First-principles data

SnAgLaTe3 (space group P21/m), free carriers (electrons) / r²SCAN+SOC (remark: The undoped crystal's own electrons and holes change the coefficient by 10 μV/K or more up to 10¹⁸ per cm³ at 900 K, and the second set's often at heavier doping and lower temperature too. Those values hang on the gap, and on giving electrons and holes the same relaxation time. r2SCAN usually makes a gap too narrow. HSE06 gives these bands a gap of 1.11 eV) / Seebeck coefficient S at room temperature and doping concentration 1e+18 cm⁻³: -503 μV/K / Seebeck coefficient S at room temperature and doping concentration 1e+19 cm⁻³: -311 μV/K / Seebeck coefficient S at room temperature and doping concentration 1e+20 cm⁻³: -155 μV/K / Seebeck coefficient S at room temperature and doping concentration 1e+21 cm⁻³: -39 μV/K
InScO3 (space group R-3), p-type conduction / r²SCAN+SOC / Seebeck coefficient S at room temperature and doping concentration 1e+18 cm⁻³: 786 μV/K / Seebeck coefficient S at room temperature and doping concentration 1e+19 cm⁻³: 588 μV/K / Seebeck coefficient S at room temperature and doping concentration 1e+20 cm⁻³: 391 μV/K / Seebeck coefficient S at room temperature and doping concentration 1e+21 cm⁻³: 202 μV/K
SrSF (space group Cmce), holes / r²SCAN+SOC / Seebeck coefficient S at room temperature and doping concentration 1e+18 cm⁻³: 552 μV/K / Seebeck coefficient S at room temperature and doping concentration 1e+19 cm⁻³: 354 μV/K / Seebeck coefficient S at room temperature and doping concentration 1e+20 cm⁻³: 159 μV/K / Seebeck coefficient S at room temperature and doping concentration 1e+21 cm⁻³: 24 μV/K
Ca2InVO6 (space group P21/c), holes / HSE06+SOC / Seebeck coefficient S at room temperature and doping concentration 1e+18 cm⁻³: 743 μV/K / Seebeck coefficient S at room temperature and doping concentration 1e+19 cm⁻³: 545 μV/K / Seebeck coefficient S at room temperature and doping concentration 1e+20 cm⁻³: 351 μV/K / Seebeck coefficient S at room temperature and doping concentration 1e+21 cm⁻³: 174 μV/K
TlPbI3 (space group Cmcm), electrons / r²SCAN+SOC / Seebeck coefficient S at room temperature and doping concentration 1e+18 cm⁻³: -360 μV/K / Seebeck coefficient S at room temperature and doping concentration 1e+19 cm⁻³: -175 μV/K / Seebeck coefficient S at room temperature and doping concentration 1e+20 cm⁻³: -53 μV/K / Seebeck coefficient S at room temperature and doping concentration 1e+21 cm⁻³: -48 μV/K
Sr2Cu2S3 (space group C2/m), holes / HSE06+SOC / Seebeck coefficient S at room temperature and doping concentration 1e+18 cm⁻³: 498 μV/K / Seebeck coefficient S at room temperature and doping concentration 1e+19 cm⁻³: 306 μV/K / Seebeck coefficient S at room temperature and doping concentration 1e+20 cm⁻³: 160 μV/K / Seebeck coefficient S at room temperature and doping concentration 1e+21 cm⁻³: 82 μV/K
GaScCa2S5 (space group Cmc21), free carriers (electrons) / HSE06+SOC / Seebeck coefficient S at room temperature and doping concentration 1e+18 cm⁻³: -447 μV/K / Seebeck coefficient S at room temperature and doping concentration 1e+19 cm⁻³: -254 μV/K / Seebeck coefficient S at room temperature and doping concentration 1e+20 cm⁻³: -99 μV/K / Seebeck coefficient S at room temperature and doping concentration 1e+21 cm⁻³: -25 μV/K
BaP3 (space group C2/m), free carriers (electrons) / r²SCAN+SOC (remark: The undoped crystal's own electrons and holes change the coefficient by 10 μV/K or more up to 10¹⁹ per cm³ at 900 K, and the second set's often at heavier doping and lower temperature too. Those values hang on the gap, and on giving electrons and holes the same relaxation time. r2SCAN usually makes a gap too narrow. HSE06 gives these bands a gap of 1.16 eV) / Seebeck coefficient S at room temperature and doping concentration 1e+18 cm⁻³: -454 μV/K / Seebeck coefficient S at room temperature and doping concentration 1e+19 cm⁻³: -259 μV/K / Seebeck coefficient S at room temperature and doping concentration 1e+20 cm⁻³: -88 μV/K
Sn2ZnCdSb4 (space group I-4), p-type conduction / r²SCAN+SOC (remark: The undoped crystal's own electrons and holes change the coefficient by 10 μV/K or more up to 10¹⁹ per cm³ at 300 K, up to 10¹⁹ at 600 K and up to 10²⁰ at 900 K, and the second set's often at heavier doping and lower temperature too. Those values, of which some even have their sign reversed, hang on the gap, and on giving electrons and holes the same relaxation time. r2SCAN usually makes a gap too narrow) / Seebeck coefficient S at room temperature and doping concentration 1e+18 cm⁻³: 3 μV/K / Seebeck coefficient S at room temperature and doping concentration 1e+19 cm⁻³: 175 μV/K / Seebeck coefficient S at room temperature and doping concentration 1e+20 cm⁻³: 68 μV/K
MgBa4Si2N6 (space group Fddd), p-type conduction / HSE06+SOC / Seebeck coefficient S at room temperature and doping concentration 1e+18 cm⁻³: 700 μV/K / Seebeck coefficient S at room temperature and doping concentration 1e+19 cm⁻³: 502 μV/K / Seebeck coefficient S at room temperature and doping concentration 1e+20 cm⁻³: 306 μV/K / Seebeck coefficient S at room temperature and doping concentration 1e+21 cm⁻³: 124 μV/K
Bi4Te5S (space group Cm), p-type conduction / HSE06+SOC / Seebeck coefficient S at room temperature and doping concentration 1e+18 cm⁻³: 37 μV/K / Seebeck coefficient S at room temperature and doping concentration 1e+19 cm⁻³: 232 μV/K / Seebeck coefficient S at room temperature and doping concentration 1e+20 cm⁻³: 122 μV/K / Seebeck coefficient S at room temperature and doping concentration 1e+21 cm⁻³: 23 μV/K
Ca3P4 (space group Fdd2), free carriers (electrons) / HSE06+SOC / Seebeck coefficient S at room temperature and doping concentration 1e+18 cm⁻³: -550 μV/K / Seebeck coefficient S at room temperature and doping concentration 1e+19 cm⁻³: -354 μV/K / Seebeck coefficient S at room temperature and doping concentration 1e+20 cm⁻³: -173 μV/K / Seebeck coefficient S at room temperature and doping concentration 1e+21 cm⁻³: -42 μV/K
La2O4 (space group C2/m), p-type conduction / HSE06+SOC / Seebeck coefficient S at room temperature and doping concentration 1e+18 cm⁻³: 651 μV/K / Seebeck coefficient S at room temperature and doping concentration 1e+19 cm⁻³: 453 μV/K / Seebeck coefficient S at room temperature and doping concentration 1e+20 cm⁻³: 264 μV/K / Seebeck coefficient S at room temperature and doping concentration 1e+21 cm⁻³: 135 μV/K
PdF4 (space group Fdd2), holes / HSE06+SOC (remark: The holes are so heavy that they may hop rather than move in bands, which the calculation assumes) / Seebeck coefficient S at room temperature and doping concentration 1e+18 cm⁻³: 777 μV/K / Seebeck coefficient S at room temperature and doping concentration 1e+19 cm⁻³: 579 μV/K / Seebeck coefficient S at room temperature and doping concentration 1e+20 cm⁻³: 382 μV/K / Seebeck coefficient S at room temperature and doping concentration 1e+21 cm⁻³: 195 μV/K
Ag2S2O7 (space group P-1), p-type conduction / HSE06+SOC (remark: The holes are so heavy that they may hop rather than move in bands, which the calculation assumes) / Seebeck coefficient S at room temperature and doping concentration 1e+18 cm⁻³: 723 μV/K / Seebeck coefficient S at room temperature and doping concentration 1e+19 cm⁻³: 525 μV/K / Seebeck coefficient S at room temperature and doping concentration 1e+20 cm⁻³: 328 μV/K / Seebeck coefficient S at room temperature and doping concentration 1e+21 cm⁻³: 142 μV/K
AlAg2BO4 (space group I-4), p-type conduction / r²SCAN+SOC (remark: The undoped crystal's own electrons and holes change the coefficient by 10 μV/K or more up to 10¹⁸ per cm³ at 900 K, and the second set's often at heavier doping and lower temperature too. Those values hang on the gap, and on giving electrons and holes the same relaxation time. r2SCAN usually makes a gap too narrow. HSE06 gives these bands a gap of 2.44 eV; The holes are so heavy that they may hop rather than move in bands, which the calculation assumes) / Seebeck coefficient S at room temperature and doping concentration 1e+18 cm⁻³: 828 μV/K / Seebeck coefficient S at room temperature and doping concentration 1e+19 cm⁻³: 629 μV/K / Seebeck coefficient S at room temperature and doping concentration 1e+20 cm⁻³: 431 μV/K / Seebeck coefficient S at room temperature and doping concentration 1e+21 cm⁻³: 232 μV/K
NbCsF6 (space group R-3), free carriers (electrons) / r²SCAN+SOC (remark: The electrons are so heavy that they may hop rather than move in bands, which the calculation assumes) / Seebeck coefficient S at room temperature and doping concentration 1e+18 cm⁻³: -832 μV/K / Seebeck coefficient S at room temperature and doping concentration 1e+19 cm⁻³: -633 μV/K / Seebeck coefficient S at room temperature and doping concentration 1e+20 cm⁻³: -435 μV/K / Seebeck coefficient S at room temperature and doping concentration 1e+21 cm⁻³: -235 μV/K
Li4BH10N3 (space group I213), free carriers (electrons) / HSE06+SOC / Seebeck coefficient S at room temperature and doping concentration 1e+18 cm⁻³: -433 μV/K / Seebeck coefficient S at room temperature and doping concentration 1e+19 cm⁻³: -240 μV/K / Seebeck coefficient S at room temperature and doping concentration 1e+20 cm⁻³: -84 μV/K / Seebeck coefficient S at room temperature and doping concentration 1e+21 cm⁻³: -17 μV/K
beta-TeO2, p-type conduction / r²SCAN+SOC / Seebeck coefficient S at room temperature and doping concentration 1e+18 cm⁻³: 527 μV/K / Seebeck coefficient S at room temperature and doping concentration 1e+19 cm⁻³: 332 μV/K / Seebeck coefficient S at room temperature and doping concentration 1e+20 cm⁻³: 166 μV/K / Seebeck coefficient S at room temperature and doping concentration 1e+21 cm⁻³: 80 μV/K
Mg2ZnS3 (space group Cc), electrons / r²SCAN+SOC / Seebeck coefficient S at room temperature and doping concentration 1e+18 cm⁻³: -320 μV/K / Seebeck coefficient S at room temperature and doping concentration 1e+19 cm⁻³: -142 μV/K / Seebeck coefficient S at room temperature and doping concentration 1e+20 cm⁻³: -38 μV/K
SrCa3O4 (space group Pm-3m), holes / r²SCAN+SOC / Seebeck coefficient S at room temperature and doping concentration 1e+18 cm⁻³: 661 μV/K / Seebeck coefficient S at room temperature and doping concentration 1e+19 cm⁻³: 464 μV/K / Seebeck coefficient S at room temperature and doping concentration 1e+20 cm⁻³: 276 μV/K / Seebeck coefficient S at room temperature and doping concentration 1e+21 cm⁻³: 138 μV/K
Ba6Sc2W3O18 (space group R-3m), electrons / r²SCAN+SOC / Seebeck coefficient S at room temperature and doping concentration 1e+18 cm⁻³: -718 μV/K / Seebeck coefficient S at room temperature and doping concentration 1e+19 cm⁻³: -520 μV/K / Seebeck coefficient S at room temperature and doping concentration 1e+20 cm⁻³: -326 μV/K / Seebeck coefficient S at room temperature and doping concentration 1e+21 cm⁻³: -135 μV/K
Li3BS3 (space group Pnma), free carriers (electrons) / HSE06+SOC / Seebeck coefficient S at room temperature and doping concentration 1e+18 cm⁻³: -612 μV/K / Seebeck coefficient S at room temperature and doping concentration 1e+19 cm⁻³: -415 μV/K / Seebeck coefficient S at room temperature and doping concentration 1e+20 cm⁻³: -225 μV/K / Seebeck coefficient S at room temperature and doping concentration 1e+21 cm⁻³: -79 μV/K
Lu(OH)2Cl (space group P21/m), electrons / HSE06+SOC / Seebeck coefficient S at room temperature and doping concentration 1e+18 cm⁻³: -489 μV/K / Seebeck coefficient S at room temperature and doping concentration 1e+19 cm⁻³: -294 μV/K / Seebeck coefficient S at room temperature and doping concentration 1e+20 cm⁻³: -122 μV/K / Seebeck coefficient S at room temperature and doping concentration 1e+21 cm⁻³: -40 μV/K
SnS2 (space group R-3m), p-type conduction / r²SCAN+SOC / Seebeck coefficient S at room temperature and doping concentration 1e+18 cm⁻³: 701 μV/K / Seebeck coefficient S at room temperature and doping concentration 1e+19 cm⁻³: 502 μV/K / Seebeck coefficient S at room temperature and doping concentration 1e+20 cm⁻³: 305 μV/K / Seebeck coefficient S at room temperature and doping concentration 1e+21 cm⁻³: 114 μV/K
Ag2S (space group P212121), p-type conduction / r²SCAN+SOC (remark: The undoped crystal's own electrons and holes change the coefficient by 10 μV/K or more up to 10²⁰ per cm³ at 300 K, up to 10²⁰ at 600 K and up to 10²⁰ at 900 K, and the second set's often at heavier doping and lower temperature too. Those values, of which some even have their sign reversed, hang on the overlap, and on giving electrons and holes the same relaxation time. r2SCAN can close a real gap. HSE06 gives these bands a gap of 0.11 eV) / Seebeck coefficient S at room temperature and doping concentration 1e+18 cm⁻³: -54 μV/K / Seebeck coefficient S at room temperature and doping concentration 1e+19 cm⁻³: -23 μV/K / Seebeck coefficient S at room temperature and doping concentration 1e+20 cm⁻³: 109 μV/K / Seebeck coefficient S at room temperature and doping concentration 1e+21 cm⁻³: 51 μV/K
U2Na2SiO8F2 (space group I41/amd), free carriers (electrons) / HSE06+SOC (remark: The electrons are so heavy that they may hop rather than move in bands, which the calculation assumes) / Seebeck coefficient S at room temperature and doping concentration 1e+18 cm⁻³: -804 μV/K / Seebeck coefficient S at room temperature and doping concentration 1e+19 cm⁻³: -606 μV/K / Seebeck coefficient S at room temperature and doping concentration 1e+20 cm⁻³: -408 μV/K / Seebeck coefficient S at room temperature and doping concentration 1e+21 cm⁻³: -214 μV/K
BiSr4AsO (space group I4mm), p-type conduction / r²SCAN+SOC / Seebeck coefficient S at room temperature and doping concentration 1e+18 cm⁻³: 449 μV/K / Seebeck coefficient S at room temperature and doping concentration 1e+19 cm⁻³: 253 μV/K / Seebeck coefficient S at room temperature and doping concentration 1e+20 cm⁻³: 76 μV/K / Seebeck coefficient S at room temperature and doping concentration 1e+21 cm⁻³: 26 μV/K
Na3IrN6O12 (space group R-3m), free carriers (electrons) / HSE06+SOC (remark: The electrons are so heavy that they may hop rather than move in bands, which the calculation assumes) / Seebeck coefficient S at room temperature and doping concentration 1e+18 cm⁻³: -778 μV/K / Seebeck coefficient S at room temperature and doping concentration 1e+19 cm⁻³: -580 μV/K / Seebeck coefficient S at room temperature and doping concentration 1e+20 cm⁻³: -381 μV/K / Seebeck coefficient S at room temperature and doping concentration 1e+21 cm⁻³: -179 μV/K
Ag2SeF6 (space group C2/m), free carriers (electrons) / r²SCAN+SOC / Seebeck coefficient S at room temperature and doping concentration 1e+18 cm⁻³: -554 μV/K / Seebeck coefficient S at room temperature and doping concentration 1e+19 cm⁻³: -358 μV/K / Seebeck coefficient S at room temperature and doping concentration 1e+20 cm⁻³: -189 μV/K / Seebeck coefficient S at room temperature and doping concentration 1e+21 cm⁻³: -98 μV/K
BaSr3Ca2Mo2O12 (space group R3m), electrons / r²SCAN+SOC / Seebeck coefficient S at room temperature and doping concentration 1e+18 cm⁻³: -620 μV/K / Seebeck coefficient S at room temperature and doping concentration 1e+19 cm⁻³: -422 μV/K / Seebeck coefficient S at room temperature and doping concentration 1e+20 cm⁻³: -232 μV/K / Seebeck coefficient S at room temperature and doping concentration 1e+21 cm⁻³: -86 μV/K
Pt2PdMgO6 (space group Cmmm), p-type conduction / r²SCAN+SOC (remark: The undoped crystal's own electrons and holes change the coefficient by 10 μV/K or more up to 10¹⁹ per cm³ at 900 K, and the second set's often at heavier doping and lower temperature too. Those values hang on the gap, and on giving electrons and holes the same relaxation time. r2SCAN usually makes a gap too narrow. HSE06 gives these bands a gap of 2.18 eV) / Seebeck coefficient S at room temperature and doping concentration 1e+18 cm⁻³: 668 μV/K / Seebeck coefficient S at room temperature and doping concentration 1e+19 cm⁻³: 470 μV/K / Seebeck coefficient S at room temperature and doping concentration 1e+20 cm⁻³: 276 μV/K / Seebeck coefficient S at room temperature and doping concentration 1e+21 cm⁻³: 92 μV/K